Calculated properties

## melt-quenched amorphous GaInZnOx (Ga:In:Zn = 39:39:22)
r2SCAN+rVV10 results
remark: a learned potential made the glass
harmonic specific heat at 100 K: 0.193 J/g·K
harmonic specific heat at 150 K: 0.278 J/g·K
harmonic specific heat at 200 K: 0.343 J/g·K
harmonic specific heat at 250 K: 0.391 J/g·K
harmonic specific heat at room temperature: 0.426 J/g·K
harmonic specific heat at 400 K: 0.470 J/g·K

## Hg3Zn3Se5Te (P3m1, trigonal)
DFT (PBEsol) results
volume: 26 Å3/atom

## TaHf2NbSi4 (Pmmm, orthorhombic)
r2SCAN meta-GGA results
calculated band-gap energy: 0.0 eV

## YIn(PO4)2 (I-4m2)
r2SCAN meta-GGA results
dNN(P–O): 1.54 Å
dNN(In–O): 2.26 Å
dNN(Y–O): 2.28 Å

## cubic scandium sesquioxide, (Mg_Sc + F_O) complex
r2SCAN meta-GGA results
metastable (0/-) charge transition level above the VBM: 4.71 eV

## Sc4Rh2Ir (R-3m)
r2SCAN meta-GGA results
N(EF): 0.64 per eV per atom

## ZnTe (zinc telluride), p-type carriers
PBEsol on HSE06 bands + SOC results
μ_drift (300 K): 170 cm² V⁻¹ s⁻¹
density-of-states-weighted mobility at room temperature: 100 cm² V⁻¹ s⁻¹
diffusion constant at room temperature: 4.4 cm²/s
τm(300 K): 45 fs
acoustic phonon contribution to resistivity (to the nearest 5%): 10
m*_cond(300 K): 0.47 m_0

## RbC4O3SF9 (P21/c, monoclinic)
r2SCAN+rVV10 results
m*_DOS,h: 4.4 m_0
effective density of states for holes at room temperature: 2.3e+20 cm⁻³
energy separation ΔE to the next valence band: 0.00 eV

## tetragonal Rb2TeBr6 (I4/m)
r2SCAN+rVV10 and r2SCAN results
wavenumber of the most intense infrared band: 192 cm-1
IR intensity of the most intense mode: 616 km/mol
total infrared absorption intensity: 1051 km/mol
maximum polar LO phonon wavenumber: 224 cm-1

## Sn2Ir3Sr (P6/mmm, hexagonal), recoil-free γ-ray resonance absorption by tin-119
r2SCAN meta-GGA results
isomeric shift of Sn referred to CaSnO3 or SnO2: 1.44 mm/s
Sn quadrupole splitting: 1.14 mm/s
principal component of the electric field gradient at the tin site: -13.8 ×10²¹ V/m²
(Vxx − Vyy)/Vzz at the Sn site: 0.00

## Sn8CSi (I-4, tetragonal)
WC results
calculated band-gap energy: 0.0 eV

## Fe2Sc5Te2 (Cmcm, orthorhombic)
r2SCAN meta-GGA results
highest spin moment in any atom-centred sphere: 2.12 Bohr magnetons